GGA-PBE predicts that Co4Sr3Sb4 in Fmm2, #42 has a unit cell volume (44 atoms) of 990.0 Å³.
SCAN predicts that LaB2C2 in P4/mbm, #127 has a unit cell volume (Z = 2) of 115.4 Å³.
HSE predicts that RbHI2 in I4/mcm, #140 has a unit cell volume (Z = 4) of 632.2 Å³.
PBE+D3(BJ) predicts that TiSSe in P3m1, #156 has a unit cell volume (3 atoms) of 58.10 Å³.
HSE gives ZnFeMn2 in P4/mmm, #123 (remark: doubtful: it relaxed to a cell whose proportions differ from the given one's by over 8%) a unit cell volume (Z = 1) of 59.64 Å³ and a volume per atom of 14.91 Å³.
r²SCAN predicts that VTa3S10 in Amm2, #38 has a unit cell volume of 777.5 Å³ and a number of formula units Z of 2.
Stillinger-Weber (force field) predicts that Cd5Hg3S5Se3 in P3m1, #156 has a unit cell volume of 416.2 Å³ and a number of formula units Z of 1.
r²SCAN gives V4Au2C2N in P-3m1 a unit cell volume of 102.3 Å³, a number of atoms in the cell of 9 and a volume per atom of 11.37 Å³.
LAK predicts that AlLu2CaO in P4/mmm, #123 has a unit cell volume of 103.2 Å³ and a number of formula units Z of 1.
r²SCAN predicts that RhCr3As4 in P2/m, #10 has a unit cell volume (8 atoms) of 133.0 Å³.
r²SCAN gives Zr6N5 in C2/m, #12 a unit cell volume (Z = 2) of 289.7 Å³ and a volume per atom of 13.17 Å³.
GGA-PBEsol predicts that Hf3Si5C8 in P3m1, #156 has a unit cell volume (Z = 1) of 197.8 Å³.
r²SCAN gives CuNiPdHf in Pmmm, #47 a unit cell volume (4 atoms) of 57.10 Å³.
r²SCAN gives W2Zr7Sc3N12 in C2/m, #12 a unit cell volume (48 atoms) of 552.0 Å³.
HSE gives Fe6AlGaSi4 in I4/mmm a unit cell volume of 249.7 Å³ and a number of atoms in the cell of 24.
HSE gives GaAl2Zr6N3 in C2/m, #12 a unit cell volume (24 atoms) of 387.7 Å³.